First-principles data

Q: What does r²SCAN-L give for Hf$_2$Zr$_2$CN$_3$ [P4/mmm, no. 123]?
A: The volume is 12.0 Å³ per atom.